Task: estimate the a learned potential, harmonic, on a structure that the potential relaxed and DFT didn't result for lithium metavanadate (LiVO3) (R3c, rhombohedral).
Answer: edge ratio ν_high/ν_low of the lowest-lying vibrational band gap predicted by an ML potential (1 for a gapless spectrum) 1.28, zero-point energy from a machine-learned potential 77.2 meV atom⁻¹ and vibrational entropy at 298 K from a machine-learning potential 77.0 J/(mol K)

Task: estimate the a learned potential, harmonic, on a structure that the potential relaxed and DFT didn't result for F6NNbO (P-1, triclinic).
Answer: edge ratio ν_high/ν_low of the lowest-lying vibrational band gap predicted by an ML potential (1 for a gapless spectrum) 1.08, zero-point energy from a machine-learned potential 64.4 meV atom⁻¹ and vibrational entropy at 298 K from a machine-learning potential 250.2 J/(mol K)

Task: estimate the a learned potential, harmonic, on a structure that the potential relaxed and DFT didn't result for Cu2MgS2Se2Si (C2, monoclinic).
Answer: edge ratio ν_high/ν_low of the lowest-lying vibrational band gap predicted by an ML potential (1 for a gapless spectrum) 1.09, zero-point energy from a machine-learned potential 40.7 meV atom⁻¹ and vibrational entropy at 298 K from a machine-learning potential 244.0 J/(mol K)

Q: What does PET-OMat, harmonic, on a structure that the potential relaxed and DFT didn't give for WMoO5 (P-1)?
A: The edge ratio ν_high/ν_low of the lowest-lying vibrational band gap predicted by an ML potential (1 for a gapless spectrum) is 1, the zero-point energy from a machine-learned potential is 69.3 meV atom⁻¹ and the vibrational entropy at 298 K from a machine-learning potential is 128.1 J/(mol K).

Q: What does a learned potential, harmonic, on a structure that the potential relaxed and DFT didn't give for GeInO3 (P-31m, trigonal)?
A: The edge ratio ν_high/ν_low of the lowest-lying vibrational band gap predicted by an ML potential (1 for a gapless spectrum) is 1.09, the zero-point energy from a machine-learned potential is 74.0 meV atom⁻¹ and the vibrational entropy at 298 K from a machine-learning potential is 89.5 J/(mol K).

Q: What does a learned potential, harmonic, on a structure that the potential relaxed and DFT didn't give for Al4AsP3 (P-43m, cubic)?
A: The edge ratio ν_high/ν_low of the lowest-lying vibrational band gap predicted by an ML potential (1 for a gapless spectrum) is 1.03, the zero-point energy from a machine-learned potential is 54.9 meV atom⁻¹ and the vibrational entropy at 298 K from a machine-learning potential is 173.6 J/(mol K).

Q: What does PET-MAD, harmonic, on a structure that the potential relaxed and DFT didn't give for Ag3O4PdY (Pnma, orthorhombic)?
A: The edge ratio ν_high/ν_low of the lowest-lying vibrational band gap predicted by an ML potential (1 for a gapless spectrum) is 1.13, the zero-point energy from a machine-learned potential is 49.0 meV atom⁻¹ and the vibrational entropy at 298 K from a machine-learning potential is 261.0 J/(mol K).

Task: estimate the PET-MAD, harmonic, on a structure that the potential relaxed and DFT didn't result for CdCu3S5Sb (P-4, tetragonal).
Answer: edge ratio ν_high/ν_low of the lowest-lying vibrational band gap predicted by an ML potential (1 for a gapless spectrum) 1.3, zero-point energy from a machine-learned potential 33.9 meV atom⁻¹ and vibrational entropy at 298 K from a machine-learning potential 339 J/(mol K)

Task: estimate the PET-MAD, harmonic, on a structure that the potential relaxed and DFT didn't result for palladium(II) selenide (PdSe) (R-3m, rhombohedral).
Answer: edge ratio ν_high/ν_low of the lowest-lying vibrational band gap predicted by an ML potential (1 for a gapless spectrum) 1.38, zero-point energy from a machine-learned potential 25.6 meV atom⁻¹ and vibrational entropy at 298 K from a machine-learning potential 78.4 J/(mol K)

Experimentally, FeF3 (R-3c) has a standard entropy of 98.4 J/(mol K) (298 K).
Q: What does PET-OMat, harmonic, on a structure that the potential relaxed and DFT didn't give for FeF3 (P6322)?
A: The edge ratio ν_high/ν_low of the lowest-lying vibrational band gap predicted by an ML potential (1 for a gapless spectrum) is 1, the zero-point energy from a machine-learned potential is 53.3 meV atom⁻¹ and the vibrational entropy at 298 K from a machine-learning potential is 88.8 J/(mol K).

Task: estimate the PET-MAD, harmonic, on a structure that the potential relaxed and DFT didn't result for La2O6RhY (C2/c, monoclinic).
Answer: edge ratio ν_high/ν_low of the lowest-lying vibrational band gap predicted by an ML potential (1 for a gapless spectrum) 1, zero-point energy from a machine-learned potential 54.5 meV atom⁻¹ and vibrational entropy at 298 K from a machine-learning potential 230 J/(mol K)

Task: estimate the PET-OMat, harmonic, on a structure that the potential relaxed and DFT didn't result for IrMoO5 (P-1, triclinic).
Answer: edge ratio ν_high/ν_low of the lowest-lying vibrational band gap predicted by an ML potential (1 for a gapless spectrum) 1.02, zero-point energy from a machine-learned potential 72.8 meV atom⁻¹ and vibrational entropy at 298 K from a machine-learning potential 125.3 J/(mol K)

Q: What does PET-OMat, harmonic, on a structure that the potential relaxed and DFT didn't give for CoHf2P4Sr (R3m, rhombohedral)?
A: The edge ratio ν_high/ν_low of the lowest-lying vibrational band gap predicted by an ML potential (1 for a gapless spectrum) is 1.06, the zero-point energy from a machine-learned potential is 39.4 meV atom⁻¹ and the vibrational entropy at 298 K from a machine-learning potential is 232.0 J/(mol K).

Q: What does a learned potential, harmonic, on a structure that the potential relaxed and DFT didn't give for Al7GaLa7O24Pb (P1, triclinic) (element: Pb)?
A: The edge ratio ν_high/ν_low of the lowest-lying vibrational band gap predicted by an ML potential (1 for a gapless spectrum) is 1.01, the zero-point energy from a machine-learned potential is 69.6 meV atom⁻¹, the vibrational entropy at 298 K from a machine-learning potential is 720 J/(mol K), the MLIP-predicted mean lead phonon frequency is 91 cm-1 and the 1D u_rms (Pb, 298 K, ML potential) is 0.084 Å.

Q: What does a learned potential, harmonic, on a structure that the potential relaxed and DFT didn't give for Ba2LaAu2Zn (P4/mmm)?
A: The edge ratio ν_high/ν_low of the lowest-lying vibrational band gap predicted by an ML potential (1 for a gapless spectrum) is 1, the zero-point energy from a machine-learned potential is 13.2 meV atom⁻¹ and the vibrational entropy at 298 K from a machine-learning potential is 321.6 J/(mol K).

Q: What does a learned potential, harmonic, on a structure that the potential relaxed and DFT didn't give for In2AsTe (R-3m)?
A: The edge ratio ν_high/ν_low of the lowest-lying vibrational band gap predicted by an ML potential (1 for a gapless spectrum) is 1, the zero-point energy from a machine-learned potential is 18.7 meV atom⁻¹ and the vibrational entropy at 298 K from a machine-learning potential is 180.0 J/(mol K).

Q: What does PET-MAD, harmonic, on a structure that the potential relaxed and DFT didn't give for Nb4Si (P4/nbm, tetragonal)?
A: The edge ratio ν_high/ν_low of the lowest-lying vibrational band gap predicted by an ML potential (1 for a gapless spectrum) is 1.15, the zero-point energy from a machine-learned potential is 35.7 meV atom⁻¹ and the vibrational entropy at 298 K from a machine-learning potential is 154.0 J/(mol K).

Q: What does PET-OMat, harmonic, on a structure that the potential relaxed and DFT didn't give for Nb3S6Sb (R3m, rhombohedral)?
A: The edge ratio ν_high/ν_low of the lowest-lying vibrational band gap predicted by an ML potential (1 for a gapless spectrum) is 1.31, the zero-point energy from a machine-learned potential is 44.6 meV atom⁻¹ and the vibrational entropy at 298 K from a machine-learning potential is 260 J/(mol K).

Task: estimate the PET-OMat, harmonic, on a structure that the potential relaxed and DFT didn't result for BaMnSc2S5 (Pnnm).
Answer: edge ratio ν_high/ν_low of the lowest-lying vibrational band gap predicted by an ML potential (1 for a gapless spectrum) 1, zero-point energy from a machine-learned potential 35.2 meV atom⁻¹ and vibrational entropy at 298 K from a machine-learning potential 278.1 J/(mol K)

Q: What does a learned potential, harmonic, on a structure that the potential relaxed and DFT didn't give for GeMgO6Tb2 (P21/c, monoclinic) (element: Ge)?
A: The edge ratio ν_high/ν_low of the lowest-lying vibrational band gap predicted by an ML potential (1 for a gapless spectrum) is 1.07, the zero-point energy from a machine-learned potential is 67.8 meV atom⁻¹, the vibrational entropy at 298 K from a machine-learning potential is 184 J/(mol K), the MLIP-predicted mean germanium phonon frequency is 293 cm-1 and the 1D u_rms (Ge, 298 K, ML potential) is 0.053 Å.

Q: What does PET-MAD, harmonic, on a structure that the potential relaxed and DFT didn't give for Sn2W3 (P-3m1, trigonal)?
A: The edge ratio ν_high/ν_low of the lowest-lying vibrational band gap predicted by an ML potential (1 for a gapless spectrum) is 1, the zero-point energy from a machine-learned potential is 25.5 meV atom⁻¹ and the vibrational entropy at 298 K from a machine-learning potential is 192.0 J/(mol K).

Q: What does PET-OMat, harmonic, on a structure that the potential relaxed and DFT didn't give for NiO6W2 (P42/mnm, tetragonal)?
A: The edge ratio ν_high/ν_low of the lowest-lying vibrational band gap predicted by an ML potential (1 for a gapless spectrum) is 1.03, the zero-point energy from a machine-learned potential is 69.0 meV atom⁻¹ and the vibrational entropy at 298 K from a machine-learning potential is 166.5 J/(mol K).

Q: What does PET-MAD, harmonic, on a structure that the potential relaxed and DFT didn't give for In2O5Ta (P-1, triclinic)?
A: The edge ratio ν_high/ν_low of the lowest-lying vibrational band gap predicted by an ML potential (1 for a gapless spectrum) is 1, the zero-point energy from a machine-learned potential is 62.8 meV atom⁻¹ and the vibrational entropy at 298 K from a machine-learning potential is 172.0 J/(mol K).

Q: What does a learned potential, harmonic, on a structure that the potential relaxed and DFT didn't give for zinc diselenide (ZnSe2) (P-421m, tetragonal)?
A: The edge ratio ν_high/ν_low of the lowest-lying vibrational band gap predicted by an ML potential (1 for a gapless spectrum) is 1.09, the zero-point energy from a machine-learned potential is 28.7 meV atom⁻¹ and the vibrational entropy at 298 K from a machine-learning potential is 111.3 J/(mol K).